Simulation summary

r2SCAN gives Mg4NiCu in P6222 a Vzz at the Ni nucleus of -2.53 ×10²¹ V/m², a quadrupole asymmetry parameter for nickel of 0.05, a magnitude of the Ni quadrupole coupling constant of 9.92 MHz, a maximum nickel nuclear quadrupole resonance (NQR) frequency of 4.96 MHz, a Vzz at the Cu nucleus of -5.57 ×10²¹ V/m² and a quadrupole asymmetry parameter for copper of 0.18.
r2SCAN gives LaSc₃InN₅ in #143 a volumetric mass density of 5.59 g/cm³, an E_hull (compound itself excluded from the hull) of 86 meV atom⁻¹ and a crystal binding energy relative to isolated atoms of 5.78 eV/atom.
r²SCAN+SOC gives V₂MnNiIr₂Al₂ in #115 a μ_orb of V (spins ∥ c) of -0.001 Bohr magnetons and a mL(V) with spins along the a direction of 0.003 Bohr magnetons.
r²SCAN with HSE06's shift gives amorphous La76Sc24 oxide (remark: a learned potential made the glass) a computed Tauc gap of 5.024 eV and a refractive index at a wavelength of 633 nm of 2.094.
r²SCAN with HSE06 band edges predicts that crystalline Hf3NbN4 on amorphous HfO2 (remark: a learned potential made the glass; doubtful) has a ΦBp of 4.446 eV.
r²SCAN with HSE06 band edges predicts that N on O's site in Ba3(VO)2(PO4)4 in P-1 (site 2i at 0.05 0.48 0.13) has a (3+/2+) CTL above the VBM of 0.37 eV, a (3+/2+) CTL below the CBM of 2.85 eV, a (2+/+) CTL above the VBM of 1.47 eV, a (2+/+) CTL below the CBM of 1.75 eV, a (+/0) CTL above the VBM of 1.99 eV and a donor ionization energy (+/0) of 1.23 eV.
r²SCAN+U gives CuMn2Ti3(PO4)6 in P1 an electron effective mass along an axis tilted 10 degrees from [011] of 12 m_0 and an electron effective mass along an axis tilted 22 degrees from [110] of 31 m_0.
LAK gives rutile tin(IV) oxide a longitudinal elastic wave velocity of 7.03 km s⁻¹, a shear wave velocity of 3.84 km s⁻¹ and a θ_Debye of 539 K. When it is measured, the longitudinal speed of sound is 7.02 km/s (rutile), the transverse speed of sound is 3.75 km/s (rutile, polycrystal) and the Debye temperature is 570 K.
PBEsol predicts that cadmium substituting for indium (Cd_In) (site 3 of 4) in Y₃ScIn₄N₈ in #8 (1 out of 8) (remark: doubtful: the moment doesn't fit the electron count, so bands are partly filled on this k-mesh) has a total spin magnetic moment of the cell of 0.872 Bohr magnetons and a maximum local spin moment of 0.110 Bohr magnetons.
r2SCAN gives ordered NbW₂.₅Mo₂.₅ in #12 a formation energy of -0.06 eV/atom.
r2SCAN predicts that MgTi₃N in #221 has a superconducting gap parameter Δ of 0.022 meV, a London length λL of 71 nm, a superconducting coherence length of 2300 nm, a phonon-enhanced Sommerfeld coefficient of 9.2 mJ/(K² mol of formula units), a density of states at the Fermi level for both spins of 0.58 per eV per atom and a plasma frequency ωp of 3.2 eV.
r2SCAN gives Pd₂HfSi in #63 a stiffness matrix element C44 of 69.0 GPa, a stiffness matrix element C55 of 100 GPa and a stiffness matrix element C66 of 67.7 GPa.
r²SCAN shifted to the HSE06 gap gives KAlSn2F8 in P-1 a refractive index at 589 nm in a direction 26° from the b axis of 1.60, a refractive index at 589 nm in a direction 10° from the a axis of 1.64 and a refractive index (589 nm, 36° from c) of 1.65.
r²SCAN+rVV10 gives Rb2B2P2S9 in Pmn21 an energy above the hull (EAH) of 0.0 meV atom⁻¹, a crystal binding energy relative to isolated atoms of 3.99 eV/atom and a volumetric mass density of 2.54 g/cm³.
r2SCAN predicts that Sr₃Ir₄Ga₄ in #217 has a pressure coefficient of the highest-frequency mode of 6.2 cm-1/GPa, a Grüneisen parameter of the highest-frequency mode of 2.52, a minimum mode Grüneisen parameter γ_min (ω ≥ 50 cm-1) of 0.0 and a B0 of 109 GPa.
r2SCAN predicts that Ag₄SbS₄ in #63 has a number of electrons in occupied 4d states per Ag atom of 9.8, a centre of gravity of the occupied Ag 4d states with respect to the Fermi energy of -3.73 eV, a number of electrons in occupied 5s states per Sb atom of 1.7, a centre of gravity of the occupied Sb 5s states with respect to the Fermi energy of -9.70 eV, a number of electrons in occupied 5p states per Sb atom of 2.4 and a number of electrons in occupied 3p states per S atom of 4.8.
r2SCAN gives ZrGaAl₆ in #65 a shear modulus G of 49.7 GPa, an E-modulus of 126 GPa, a Poisson's ratio of 0.27, a volumetric mass density of 3.95 g/cm³ and a bulk modulus under hydrostatic loading of 90.7 GPa.
r2SCAN gives BaAuGa₁₁ in #12 a number of electrons in occupied 5p states per Ba atom of 5.9, a centre of gravity of the occupied Ba 5p states with respect to the Fermi energy of -13.80 eV, a number of electrons in occupied 5d states per Au atom of 9.5, a centre of gravity of the occupied Au 5d states with respect to the Fermi energy of -5.62 eV, a number of electrons in occupied 4s states per Ga atom of 1.2 and a centre of gravity of the occupied Ga 4s states with respect to the Fermi energy of -5.59 eV.
HSE06 predicts that ordered BaGaAlSe₃.₅S₀.₅ in #8 (remark: doubtful: it includes the strain energy of another functional's geometry) has a ΔH_mix relative to BaGaAlS₄ (P4/nbm) and BaGaAlSe₄ (P4/nbm) of 2.308 meV atom⁻¹.
r²SCAN+rVV10 gives CaBi₄O₉ in #36 a formation energy of -1.51 eV/atom.
r2SCAN gives LaB₂O₄F in #61 (300 K) a phonon frequency below which 90% of the heat is carried of 832 cm^-1.
r²SCAN+rVV10 with HSE06 band edges predicts that indium substituting for cadmium (In_Cd) in ordered Hg₀.₅Cd₀.₅Se₀.₅S₀.₅ in #160 (Δμ at the growth limit of lowest defect ΔHf) has a ΔEf(q = +1) with the Fermi energy at the VBM of -0.58 eV and a ΔEf(q = 0) with the Fermi energy at the VBM of 0.11 eV.
HISS gives ordered Cu₃In₀.₅Al₀.₅ in #187 a mean density of states in a window of roughly ±0.2 eV centred on EF of 0.265 states/eV per atom.
r2SCAN predicts that Na₃VO₂S₂ in #61 has a number of electrons in occupied 3d states per V atom of 3.3, a normalized first moment of the occupied V 3d projected density of states about the VBM of -3.08 eV, a number of electrons in occupied 2p states per O atom of 4.9, a normalized first moment of the occupied O 2p projected density of states about the VBM of -2.94 eV, a number of electrons in occupied 3p states per S atom of 5.0 and a normalized first moment of the occupied S 3p projected density of states about the VBM of -1.11 eV.